VMnIr6 [P-6m2, #187] | DFT-r2SCAN | energy above hull 29 meV/atom | cohesive energy 6.71 eV/atom | states at Fermi level 0.62 per eV per atom | unenhanced Sommerfeld coefficient 11.76 mJ/(mol K²) | density 18.89 g/cm³ | formation energy with spin-orbit coupling -0.375 eV/atom
FeSnRuO6 [P42nm, #102] | r2SCAN+U | energy above hull 35 meV/atom | states at Fermi level 0.03 per eV per atom | unenhanced Sommerfeld coefficient 0.54 mJ/(mol K²) | density 6.18 g/cm³ | formation energy with spin-orbit coupling -1.545 eV/atom
Sr3Ag4Zn2 [C2/m, #12] | DFT-r2SCAN | energy above hull 11 meV/atom | cohesive energy 2.47 eV/atom | states at Fermi level 0.51 per eV per atom | unenhanced Sommerfeld coefficient 10.80 mJ/(mol K²) | density 5.80 g/cm³
Ca2Hf3O8 [C2/m] | DFT-r2SCAN | vibrational entropy (50 K) 20 J/(mol K) | vibrational entropy (100 K) 66 J/(mol K) | vibrational entropy (200 K) 172 J/(mol K) | vibrational entropy (298 K) 263 J/(mol K) | vibrational entropy (600 K) 460 J/(mol K) | vibrational entropy (1000 K) 619 J/(mol K)
Co5PtAl6 [Cmmm, #65] | DFT-r2SCAN | energy above hull 6 meV/atom | cohesive energy 4.87 eV/atom | states at Fermi level 0.21 per eV per atom | unenhanced Sommerfeld coefficient 6.0 mJ/(mol K²) | density 7.53 g/cm³ | formation energy with spin-orbit coupling -0.624 eV/atom
Sc4AuC2As [P-6m2, #187] | DFT-r2SCAN | energy above hull 83 meV/atom | cohesive energy 5.55 eV/atom | states at Fermi level 0.56 per eV per atom | unenhanced Sommerfeld coefficient 10.56 mJ/(mol K²) | density 5.96 g/cm³ | formation energy with spin-orbit coupling -0.846 eV/atom
amorphous Al70P30 oxide | r2SCAN+rVV10 (remark: a learned potential made the glass) | vibrational entropy at 300 K 1.62 k_B per atom | zero-point energy 98.4 meV/atom
NbFe2In [Fm-3m, #225], (110) facet, 4.3 Å thick film | PBEsol+DMFT | electronic heat capacity coefficient γ 59.48 mJ/(mol K²)
EuAg2Si2 [I4/mmm, #139] | DFT-r2SCAN | energy above hull 0.0 meV/atom | cohesive energy 3.83 eV/atom | states at Fermi level 0.44 per eV per atom | unenhanced Sommerfeld coefficient 5.15 mJ/(mol K²) | density 7.25 g/cm³
BaPtAuSn2 [P4/nmm] | DFT-r2SCAN | energy above hull 0.0 meV/atom | cohesive energy 4.31 eV/atom | states at Fermi level 0.46 per eV per atom | unenhanced Sommerfeld coefficient 5.45 mJ/(mol K²) | density 10.13 g/cm³ | formation energy with spin-orbit coupling -0.766 eV/atom
FeRhPd2 [Pmmn] | DFT-r2SCAN | energy above hull 74 meV/atom | cohesive energy 4.66 eV/atom | states at Fermi level 0.64 per eV per atom | unenhanced Sommerfeld coefficient 6.00 mJ/(mol K²) | density 10.9 g/cm³
Pd2Sn with Ni substituted for 8 of the 16 Pd atoms and Bi for 4 of the 8 Sn atoms | DFT-r2SCAN (remark: it fails the test of stability) | volume change on forming from the elements -16.4 % | heat of formation -0.168 eV/atom | energy above competing phases 0.13 eV/atom
MgZn2P2 [P-3m1, #164] | r2SCAN, harmonic | ratio of the lowest phonon gap's upper edge to its lower (1 if there is no gap) by r2SCAN 1 | zero-point energy by r2SCAN 35.9 meV per atom | vibrational entropy at 298 K by r2SCAN 153.5 J/(mol K)
AgV4Te8 [F-43m, #216] | r2SCAN+rVV10 | energy above hull 71 meV/atom | cohesive energy 3.74 eV/atom | states at Fermi level 0.24 per eV per atom | unenhanced Sommerfeld coefficient 7.4 mJ/(mol K²) | density 6.53 g/cm³ | formation energy with spin-orbit coupling -0.431 eV/atom
NiIrZnIn [F-43m] | DFT-r2SCAN | energy above hull 79 meV/atom | cohesive energy 4.07 eV/atom | states at Fermi level 0.41 per eV per atom | unenhanced Sommerfeld coefficient 3.88 mJ/(mol K²) | density 12.34 g/cm³ | formation energy with spin-orbit coupling -0.151 eV/atom
Sc6FeGe2 [P-62m] | DFT-r2SCAN | energy above hull 39 meV/atom | cohesive energy 4.60 eV/atom | states at Fermi level 0.38 per eV per atom | unenhanced Sommerfeld coefficient 8.01 mJ/(mol K²) | density 4.27 g/cm³